compound; space group; method; MLIP harmonic CV(298 K) [J/(mol K)]
Ba(SCN)2; C2/m; a learned potential, harmonic, at constant volume, on a structure that the potential relaxed and DFT didn't; 132.3